r²SCAN predicts that orthorhombic Ti3GeO8 in Cmmm has an EST(h⁺) of 0.052 eV and a depth of the in-gap state of the self-trapped hole of 0.71 eV.

r²SCAN+rVV10 predicts that monoclinic Be8BPO6N4 in P21 has an EST(h⁺) of 0.10 eV and a depth of the in-gap state of the self-trapped hole of 1.03 eV.

r²SCAN predicts that orthorhombic CaAlB3O7 in Cmme has an EST(h⁺) of 1.02 eV and a depth of the in-gap state of the self-trapped hole of 2.56 eV.

r²SCAN gives tetragonal Y2O3 in P42/nmc an EST(h⁺) of 0.90 eV and a depth of the in-gap state of the self-trapped hole of 2.23 eV.